DFT results

DFT (PBEsol) run on SrSn₃Ti₄O₁₂ (Amm2, no. 38), at p = 8 GPa (remark: doubtful) finished: average electron effective mass = 0.85 m_0
DFT (r2SCAN) run on RbLiBr₂ (Immm, no. 71) finished: average electron effective mass = 0.39 m_0
HSEsol run on Li₂CdSiSe₄ (I-42m, no. 121) finished: average electron effective mass = 0.20 m_0
DFT (r2SCAN) run on NaRaBS₃ (C2/m, no. 12) finished: average electron effective mass = 1.40 m_0
r2SCAN+U run on ZnFeSiO4·H2O (Cc) finished: average electron effective mass = 0.43 m_0
DFT (r2SCAN) run on Sr2TiSnO6 (Fm-3m) finished: average electron effective mass = 4.20 m_0
DFT (r2SCAN) run on Cd4Zn4Se7Te (P3m1) (remark: doubtful: the gap is so narrow that the bands may be inverted) finished: average electron effective mass = 0.10 m_0
TASK run on W₃S₂Se₂Te₂ (P3m1, no. 156), at p = 0.5 GPa finished: average electron effective mass = 0.63 m_0